Simulation summary

When AlGa3Sr2 (P-6m2, #187) is calculated with r2SCAN meta-GGA, the R at λ = 450 nm is 38 %, the R at λ = 550 nm is 38 %, the R at λ = 633 nm is 52 % and the R at λ = 650 nm is 52 %.
When K2LaPuSe4 (P2/m, #10) is calculated with r2SCAN+rVV10, the main component Vzz of the EFG tensor at La is 4.54 ×10²¹ V/m², the (Vxx − Vyy)/Vzz at the La site is 0.21, the magnitude of the La quadrupole coupling constant is 22.6 MHz and the frequency of the uppermost La NQR line is 4.82 MHz.
When NaNiPuSe3 (Cmcm, #63) is calculated with r2SCAN meta-GGA, the magnetic moment is 0.00 Bohr magnetons per atom.
We ran r2SCAN+rVV10 on AgPdTe4 (C2/m) and found that its bulk modulus B is 50 GPa.
When Cr3GaS5 (P1, #1) is calculated with r2SCAN meta-GGA, the average volume per atom is 19.0 Å³ per atom.
When the (100) surface of Ba2NiIrIn4 (Amm2) (ending in half a plane of In over BaNi and, on the other side, ending in half a plane of In over In and BaIr) is calculated with r2SCAN meta-GGA, the surface energy averaged over both terminations is 0.86 J m⁻² and the half the trace of the mean surface stress tensor (tensile positive) is 0.5 N/m.
We ran r2SCAN+U on LaMoO3 (Pnma) and found that its maximum on-site magnetic moment is 1.67 μB, its μ0M is 0.00 T and its energy of the lowest non-ferromagnetic order relative to the ferromagnetic state is -89 meV per magnetic atom.
We ran r2SCAN+rVV10 on InSSeY (R3m, #160) and found that its exfoliation energy per unit area is 30.6 meV Å⁻², its exfoliation energy per atom is 108 meV atom⁻¹, its exfoliation energy of the unrelaxed monolayer is 48.4 meV Å⁻² and its exfoliation energy relative to a lower-energy bulk stacking is 34.1 meV Å⁻².
We ran r2SCAN meta-GGA on RuPt6Zn (P4/mmm) and found that its heat of formation is -0.18 eV per atom.
We ran r2SCAN meta-GGA on Ge3HfRu3Sc2 (Amm2, #38) and found that its magnitude of the Hf quadrupole coupling constant is 539 MHz and its frequency of the uppermost Hf NQR line is 114 MHz.
We ran r2SCAN meta-GGA on Li2O6SiTe (R3, #146) and found that its bulk modulus B is 101 GPa.
We ran r2SCAN meta-GGA on β-SV3 and found that its Fermi-level DOS projected onto V 3d orbitals (per eV per V atom) is 0.77 and its Fermi-level DOS projected onto S 3p orbitals (per eV per S atom) is 0.050.
We ran r2SCAN meta-GGA on Co2LaSi2Sr (P4mm, #99) and found that its real relative permittivity (n² − k²) at 633 nm is -1.1 and its imaginary part of the dielectric function at 633 nm is 16.
When F6Fr2KYb (Fm-3m, #225) is calculated with r2SCAN meta-GGA, the electron density-of-states effective mass is 23 m₀, the conduction-band effective DOS at 300 K is 2.8e+21 cm^-3, the ΔE to next CB (same spin) is 3.73 eV, the ΔE from CBM to opposite-spin CBM is 3.74 eV, the m*_DOS,h is 41 m₀ and the VB effective density of states at 300 K is 6.6e+21 cm^-3.
We ran r2SCAN meta-GGA on Hf4MnPd3 (P4/mmm) and found that its single-crystal elastic constant C11 is 217 GPa, its single-crystal elastic constant C12 is 127 GPa, its single-crystal elastic constant C13 is 145 GPa, its single-crystal elastic constant C33 is 220 GPa, its single-crystal elastic constant C44 is 48.1 GPa and its single-crystal elastic constant C66 is 48.1 GPa.
When FeSi3 on an a-Al2O3 substrate is calculated with r2SCAN with HSE06 band edges (remark: a learned potential made the glass; doubtful), the Schottky barrier to the valence band is 3.96 eV.
When As2BrHSr4 (R-3m, #166) is calculated with DFT-LDA (remark: doubtful), the electron effective mass m* is 0.68 m₀.
When electrons in Cu2O5S2Sc2Sr3 (I4/mmm, #139) is calculated with HSE06+SOC, the maximum power factor divided by relaxation time at 300 K is 2.4 ×10¹⁰ W/(m K² s), the maximum power factor divided by relaxation time at 600 K is 6.3 ×10¹⁰ W/(m K² s) and the maximum power factor divided by relaxation time at 900 K is 13 ×10¹⁰ W/(m K² s).
When Au5InMg6 (Immm, #71) is calculated with r2SCAN meta-GGA, the imaginary dielectric function ε2 (interband only) at 3 eV is 2.5 and the imaginary dielectric function ε2 (interband only) at 5 eV is 3.4.
We ran r2SCAN+D3(BJ) on a sheet of Sc2BiSbTe6 (Cm) (1 layer) and found that its cleavage energy is 0.31 J m⁻².
We ran r2SCAN with HSE06 band edges on H in an interstitial position in CuGeSe7Y3 (P63, #173) (Δμ at the growth limit of lowest defect ΔHf) and found that its defect formation energy E^f for a mid-gap Fermi level is 1.93 eV.
We ran r2SCAN meta-GGA on CuS4ScZr (Imma, #74) (T/K = 600) and found that its intragrain lattice thermal conductivity along a for a grain size of 100 nm is 1.8 W m-1 K-1, its lattice contribution to the thermal conductivity along b within one grain of size 100 nm is 1.7 W m-1 K-1 and its single-grain lattice thermal conductivity κl (c axis, 100 nm grain) is 1.6 W m-1 K-1.
When electrons in Ga3Ir (P42/mnm, #136) is calculated with r2SCAN+SOC (remark: The undoped crystal's own electrons and holes change the coefficient by 10 μV/K or more up to 10¹⁹ per cm³ at 300 K, up to 10²⁰ at 600 K and up to 10²⁰ at 900 K, and the second set's often at heavier doping and lower temperature too. Those values, of which some even have their sign reversed, hang on the gap, and on giving electrons and holes the same relaxation time. HSE06 gives these bands no gap), the maximum power factor divided by relaxation time at 300 K is 9.2 ×10¹⁰ W/(m K² s), the maximum power factor divided by relaxation time at 600 K is 30 ×10¹⁰ W/(m K² s) and the maximum power factor divided by relaxation time at 900 K is 54 ×10¹⁰ W/(m K² s).
We ran WC on Br2Cl2CsOV (C2, #5) (remark: doubtful: the cell and its end members may not have kept one structure) and found that its ΔH_mix relative to CsVOCl4 (C2) and CsVOBr4 (C2) is -0.357 meV atom⁻¹.